Computed values

VMoN2 (space group P63/mmc) by r²SCAN → worst-axis ρ_0λ 17.9 ×10⁻¹⁶ Ω m²
Zr6TiSb2 (space group P-62m) by r²SCAN → worst-axis ρ_0λ 69.4 ×10⁻¹⁶ Ω m²
NbTe3 (space group P21/m) by r2SCAN+rVV10 → worst-axis ρ_0λ 377 ×10⁻¹⁶ Ω m²
Ti4FeN2 (space group Cmcm) by r²SCAN → worst-axis ρ_0λ 23.9 ×10⁻¹⁶ Ω m²
Sc2AsSe (space group P4/mmm) by r²SCAN → worst-axis ρ_0λ 15.6 ×10⁻¹⁶ Ω m²
Ta3Nb2B6 (space group Cmmm) by r²SCAN → worst-axis ρ_0λ 14.0 ×10⁻¹⁶ Ω m²
TlOsOBr4 (space group C2/m) by r2SCAN+rVV10 → worst-axis ρ_0λ 166 ×10⁻¹⁶ Ω m²
YFe2Si2 (space group I4/mmm) by r²SCAN → worst-axis ρ_0λ 26.4 ×10⁻¹⁶ Ω m², charge-current spin polarization P_j 87 %
CuAgAl2 (space group Cmcm) by r²SCAN → worst-axis ρ_0λ 17.1 ×10⁻¹⁶ Ω m²
Mg2Ag5Al (space group Pbam) by r²SCAN → worst-axis ρ_0λ 11.9 ×10⁻¹⁶ Ω m²
Ca2Rh5GaB2 (space group P4/mbm) by r²SCAN → worst-axis ρ_0λ 23.5 ×10⁻¹⁶ Ω m²
NaPd3Ge2 (space group Imma) by r²SCAN → worst-axis ρ_0λ 35.5 ×10⁻¹⁶ Ω m²
La2Ir5P3 (space group Ibam) by r²SCAN → worst-axis ρ_0λ 34.9 ×10⁻¹⁶ Ω m²
La3IrZn (space group Fmmm) by r²SCAN → worst-axis ρ_0λ 25.4 ×10⁻¹⁶ Ω m²
ScHfAs2 (space group I41/amd) by r²SCAN → worst-axis ρ_0λ 18.3 ×10⁻¹⁶ Ω m²
Ca2GaBiP (space group P21/m) by r2SCAN+rVV10 → worst-axis ρ_0λ 75.8 ×10⁻¹⁶ Ω m²